DFT results

[r2SCAN with spin–orbit coupling] orthorhombic Na2PdSe2 (Cmc21) (remark: The undoped crystal's own electrons and holes change the coefficient by 10 μV/K or more up to 10¹⁹ per cm³ at 900 K, and the second set's often at heavier doping and lower temperature too. Those values, of which some even have their sign reversed, hang on the gap, and on giving electrons and holes the same relaxation time. r2SCAN usually makes a gap too narrow. HSE06 gives these bands a gap of 1.54 eV): undoped Seebeck coefficient at 600 K in the density-of-states scattering model = -545 μV K⁻¹, undoped Seebeck coefficient at 900 K in the density-of-states scattering model = -436 μV K⁻¹
[an optimally tuned hybrid (PBE-based, with a spin-orbit correction)] CdInAsS (R3m): calculated lowest direct band gap minus fundamental band gap from the optimally tuned hybrid = 0.00 eV